First-principles data

Calculations on Ga$_3$SrTe$_4$ in R$\bar{3}$m with r2SCAN+rVV10 yield a magnetic moment per formula unit of 0.00 μB.

With r2SCAN+U+rVV10, we obtain for ZnMn2UO6 in R3 a net moment of 0.00 μB/formula unit.